Simulation summary

r²SCAN+rVV10 gives C₅H₅BClNO₂ (space group No. 14) an energy of formation of -0.52 eV/atom. DFT (r2SCAN) predicts that In1 Pd6 Si1 Sr2 (space group No. 12) has a unscreened plasma energy of free electrons of 3.37 eV, a least unscreened plasma energy over polarisations of 2.95 eV, a sunlight absorbed by an opaque piece of 45 %, a daylight through a 10 nm film of 27 %, a width of hyperbolic range of 0.00 eV and a mean interband ε2 from 800 to 2500 nm of 26. SevenNet-0 (machine-learned potential) predicts that Al2 Ru1 Ti2 (space group No. 160) has a shear modulus (Hill average) of 18.39 GPa, a Young's modulus (Hill average) of 52.58 GPa, an elastic constant C11 of 142.2 GPa, an elastic constant C12 of 97.00 GPa, an elastic constant C13 of 108.0 GPa and an elastic constant C33 of 263.3 GPa. HSE06+SOC predicts that electron transport in Ca4 Cu3 P5 Zn2 (space group No. 194) has a Seebeck coefficient at 300 K (doping 1e+18 per cm³) of -578 μV/K, a Seebeck coefficient at 300 K (doping 1e+19 per cm³) of -380 μV/K, a Seebeck coefficient at 300 K (doping 1e+20 per cm³) of -191 μV/K and a Seebeck coefficient at 300 K (doping 1e+21 per cm³) of -65 μV/K.